Simulation summary

[r2SCAN + SOC] YbCsBr3 [Pm-3m, cubic] (remark: The undoped crystal's own electrons and holes change the coefficient by 10 μV/K or more up to 10¹⁸ per cm³ at 300 K, up to 10²⁰ at 600 K and up to 10²¹ at 900 K, and the second set's often at heavier doping and lower temperature too. Those values, of which some even have their sign reversed, hang on the gap, and on giving electrons and holes the same relaxation time. r2SCAN usually makes a gap too narrow. HSE06 gives these bands a gap of 2.36 eV; The holes are so heavy that they may hop rather than move in bands, which the calculation assumes): intrinsic thermopower at 300 K = -648 uV/K, intrinsic thermopower at 600 K = -308 uV/K, intrinsic thermopower at 900 K = -254 uV/K
[DFT (r2SCAN)] Al5FeTc4 [Pmmm, orthorhombic]: bulk modulus B = 176 GPa
[DFT (r2SCAN)] Ag3Au3In2 [Pmmm]: Drude plasma frequency = 7.71 eV, RMS Fermi velocity = 12.4 ×10⁵ m/s, figure of merit ρ0λ = 10.5 ×10⁻¹⁶ Ω m², minimum unscreened plasma frequency = 7.53 eV, maximum Drude plasma frequency = 7.86 eV, resistivity scaling figure of merit ρλ for the best axis = 10.1 ×10⁻¹⁶ Ω m²
[HSE06 + SOC] aluminum trichloride (AlCl3) [C2/m, monoclinic], free carriers (electrons): Seebeck coefficient α for a doping density of 1e+18/cm³ at 300 K = -561 uV/K, Seebeck coefficient α for a doping density of 1e+19/cm³ at 300 K = -364 uV/K, Seebeck coefficient α for a doping density of 1e+20/cm³ at 300 K = -182 uV/K, Seebeck coefficient α for a doping density of 1e+21/cm³ at 300 K = -66 uV/K
[DFT (r2SCAN)] Ga4AgSc5 [P4/mmm, tetragonal]: mean Bader effective charge QB of Sc = 1.41 e, mean Bader effective charge QB of Ag = -1.42 e, mean Bader effective charge QB of Ga = -1.41 e
[DFT (r2SCAN)] HgCu2GeTe3S(001) surface [Cm, monoclinic] (remark: on the first side of (001), next to Cu and S): dissociative adsorption barrier of gas-phase H2 (r2SCAN) = 1.43 eV, H2 dissociated-state energy with the fragments next to each other (r2SCAN meta-GGA) = 1.31 eV, transition-state energy ETS for dissociative adsorption of H2 (r²SCAN) = 1.43 eV
[r2SCAN+rVV10] Ba2HOBr [P3m1, trigonal], for T = 300 K: third-order anharmonic force in classically sampled thermal configurations as a percent of the harmonic force = 21, 100 × τ_4ph⁻¹/τ_total⁻¹ for heat-carrying modes = 11, percentage contribution of tunneling to thermal conductivity = 2
[r2SCAN+U] MgCo2SbO6 [R3], at 600 K: third-order anharmonic force in classically sampled thermal configurations as a percent of the harmonic force = 19, 100 × τ_4ph⁻¹/τ_total⁻¹ for heat-carrying modes = 8, percentage contribution of tunneling to thermal conductivity = 6
[r2SCAN+rVV10 with HSE06 band edges] RuS2 (100)/LiCl (100): valence band step from LiCl to RuS2 = 2.37 eV, conduction band step from LiCl to RuS2 = -3.78 eV
[DFT (r2SCAN)] Np2NaS3 [Immm, orthorhombic]: net spin moment = 1.44 μ_B/atom
[r2SCANh] C14 Mn2Sc: E_f = -0.06 eV per atom
[r2SCAN+U+rVV10] Fe3Tl6Cl14 [P1, triclinic]: net magnetization = 0.070 T
[DFT (r2SCAN)] GaAu2Y [R-3m, rhombohedral]: Vzz(Y) = -0.25 ×10²¹ V/m², (Vxx − Vyy)/Vzz at the Y site = 0.00, Vzz(Ga) = 5.92 ×10²¹ V/m², (Vxx − Vyy)/Vzz at the Ga site = 0.00, unsigned quadrupole coupling constant (QCC) of Ga = 24.5 MHz, highest Ga NQR frequency = 12.2 MHz
[r2SCAN+rVV10] PbGe3Se4 [Pm, monoclinic]: Pb 6s PDOS per atom integrated over occupied states = 1.9, occupied Pb 6s band centre relative to the VBM = -7.49 eV, Pb 6p PDOS per atom integrated over occupied states = 1.7, Ge 4s PDOS per atom integrated over occupied states = 1.8, occupied Ge 4s band centre relative to the VBM = -7.02 eV, Ge 4p PDOS per atom integrated over occupied states = 2.0
[OFR2] CuIr2Mo [P4/mmm, tetragonal]: density of electronic states g(E) within roughly 0.2 eV on either side of the Fermi level = 0.870 states/eV per atom, mean Fermi velocity ⟨vF⟩ = 4.991 10⁵ m/s
[hybrid DFT (HSE06)] MnRh2Al [Fm-3m]: softest optical mode frequency at q = 0 (negative if unstable) = 200.7 1/cm